Simulation summary

| Compound | Space group | System | Functional | Remark | Result | measured |
|---|---|---|---|---|---|---|
| AgZn<sub>2</sub>InO<sub>4</sub> (silver zinc indium oxide) | I-42m | -3% [110] uniaxial strain | BEEF-vdW | - | lowest optical-branch frequency at the BZ center (negative for an imaginary mode) 53.73 cm^-1 | - |
| Hf<sub>2</sub>SnS<sub>4</sub>TeSe | Cm | shear strain of +3.38% between the [100] and [010] directions | r2SCAN+D3(BJ) | - | lowest optical-branch frequency at the BZ center (negative for an imaginary mode) 45.50 cm^-1 | - |
| Ag5AuCu2 | I4/mmm | - | MACE-MPA-0 (machine-learned potential) | - | lowest optical-branch frequency at the BZ center (negative for an imaginary mode) 36.98 cm^-1 | - |
| KLuO<sub>2</sub> (potassium lutetium oxide) | P6<sub>3</sub>/mmc | - | SevenNet-0 (machine-learned potential) | - | lowest optical-branch frequency at the BZ center (negative for an imaginary mode) 39.18 cm^-1 | - |
| Y<sub>2</sub>HfIn<sub>2</sub> intermetallic | Immm | - | SevenNet-l3i5 (machine-learned potential) | doubtful: it relaxed to a cell whose proportions differ from the given one's by over 8% | lowest optical-branch frequency at the BZ center (negative for an imaginary mode) 38.88 cm^-1 | - |
| C<sub>6</sub>H<sub>4</sub>BrNO | P2<sub>1</sub> | 3 GPa | rVV10 | - | lowest optical-branch frequency at the BZ center (negative for an imaginary mode) 58.70 cm^-1 | - |
| MgZn<sub>4</sub>S<sub>3</sub>Te<sub>2</sub> | Imm2 | cell parameters taken from CdZn<sub>4</sub>S<sub>3</sub>Te<sub>2</sub> | PET-OMat-S+D3(BJ) (machine-learned potential) | - | lowest optical-branch frequency at the BZ center (negative for an imaginary mode) 36.96 cm^-1 | - |
| chalcopyrite AgInS2 | I-42d | - | PET-OMAD-S (machine-learned potential) | - | lowest optical-branch frequency at the BZ center (negative for an imaginary mode) 33.83 cm^-1 | - |
| YScSi<sub>2</sub> (yttrium scandium silicide) | Amm2 | cell parameters taken from YScGe<sub>2</sub> | r²SCAN | - | lowest optical-branch frequency at the BZ center (negative for an imaginary mode) 167.0 cm^-1 | - |
| LiZrCu<sub>4</sub> intermetallic | F-43m | shear strain of +4.5% between the [110] and [001] directions | GGA-PBEsol | - | lowest optical-branch frequency at the BZ center (negative for an imaginary mode) 110.6 cm^-1 | - |
| Mg<sub>2</sub>SiO<sub>4</sub> | I-42d | - | r²SCAN | - | lowest optical-branch frequency at the BZ center (negative for an imaginary mode) 98.35 cm^-1; average ε<sub>∞</sub> 2.662; long-wavelength refractive index n<sub>∞</sub> averaged over polarisation directions 1.631; birefringence n<sub>∥</sub> − n<sub>⊥</sub> relative to the optic axis -0.009 | Mg2SiO4 (forsterite): refractive index 1.67 (at 589 nm, single value for birefringent crystal); Mg2SiO4 (forsterite, Pnma): size of the birefringence 0.035 (at 589 nm) |
| Pd<sub>7</sub>Al<sub>3</sub> intermetallic | C2/m | - | SevenNet-l3i5 (machine-learned potential) | - | lowest optical-branch frequency at the BZ center (negative for an imaginary mode) 78.13 cm^-1 | - |
| ordered Ta<sub>0.5</sub>Nb<sub>0.5</sub>N | P-62m | - | GGA-PBEsol | - | lowest optical-branch frequency at the BZ center (negative for an imaginary mode) 168.7 cm^-1 | - |
| BaAl2O4 | Ama2 | +2% biaxial strain in the (001) plane | r²SCAN | - | lowest optical-branch frequency at the BZ center (negative for an imaginary mode) 39.51 cm^-1; average ε<sub>∞</sub> 2.859; long-wavelength refractive index n<sub>∞</sub> averaged over polarisation directions 1.691 | unstrained BaAl2O4 (P63): refractive index 1.683 (at 589 nm) |
| MnCuZn<sub>6</sub> intermetallic | P4/mmm | - | HISS | - | lowest optical-branch frequency at the BZ center (negative for an imaginary mode) 72.15 cm^-1 | - |
| AgYSn<sub>2</sub> intermetallic | P4/mmm | - | PET-MAD-S 1.6 (machine-learned potential) | - | lowest optical-branch frequency at the BZ center (negative for an imaginary mode) 49.26 cm^-1 | - |
| In<sub>5</sub>PAsSb<sub>3</sub> | R3m | - | PET-OMat-S (machine-learned potential) | - | lowest optical-branch frequency at the BZ center (negative for an imaginary mode) 24.72 cm^-1 | - |
| Ga<sub>3</sub>Al<sub>3</sub>B<sub>2</sub>Sb<sub>8</sub> | R3m | - | r²SCAN | - | lowest optical-branch frequency at the BZ center (negative for an imaginary mode) 26.38 cm^-1 | - |
| cubic perovskite BaSiO<sub>3</sub> | - | - | GGA-PBEsol | - | lowest optical-branch frequency at the BZ center (negative for an imaginary mode) 126.9 cm^-1 | - |
| wurtzite CdO | - | - | GGA-PBEsol | - | lowest optical-branch frequency at the BZ center (negative for an imaginary mode) 55.00 cm^-1; lattice thermal conductivity (κ<sub>xx</sub> + κ<sub>yy</sub> + κ<sub>zz</sub>)/3 at 300 K 14.14 W/m-K; lattice thermal conductivity perpendicular to the c axis at 300 K 12.04 W/m-K; lattice thermal conductivity parallel to c (300 K) 18.33 W/m-K; lattice thermal conductivity (κ<sub>xx</sub> + κ<sub>yy</sub> + κ<sub>zz</sub>)/3 at 300 K with one isotope per element 14.66 W/m-K | - |
| RuCo<sub>2</sub>GeSi<sub>2</sub> | P4mm | - | PET-OMat-S (machine-learned potential) | - | lowest optical-branch frequency at the BZ center (negative for an imaginary mode) 77.96 cm^-1 | - |
| Cd<sub>6</sub>S<sub>5</sub>Te | P3m1 | - | r²SCAN | - | lowest optical-branch frequency at the BZ center (negative for an imaginary mode) 20.46 cm^-1; lattice thermal conductivity (κ<sub>xx</sub> + κ<sub>yy</sub> + κ<sub>zz</sub>)/3 at 300 K 4.708 W/m-K; lattice thermal conductivity perpendicular to the c axis at 300 K 5.494 W/m-K; lattice thermal conductivity (κ<sub>xx</sub> + κ<sub>yy</sub> + κ<sub>zz</sub>)/3 at 300 K with one isotope per element 4.849 W/m-K | - |
| MgGePAs | I2<sub>1</sub>2<sub>1</sub>2<sub>1</sub> | - | GGA-PBEsol | - | lowest optical-branch frequency at the BZ center (negative for an imaginary mode) 79.50 cm^-1 | - |
| NbPdGa intermetallic | P-6m2 | - | GGA-PBEsol | - | lowest optical-branch frequency at the BZ center (negative for an imaginary mode) 86.50 cm^-1; phonon-limited basal-plane resistivity at 300 K 80.23 μΩ cm; ρ<sub>c</sub> (phonon-limited, 300 K) 40.93 μΩ cm; λ<sub>e</sub>-ph 0.498; electron mean free path (EMFP) at 300 K 2.912 nm | - |